First-principles data

r2SCAN+U+rVV10 gives Li2Fe2Cl7 (C2/m, no. 12) an energy separation to the next valence band of the same spin of 1.24 eV. r2SCAN+U predicts that ZnCrAs2O7 (P21/c, no. 14) has an energy separation to the next valence band of the same spin of 0.01 eV.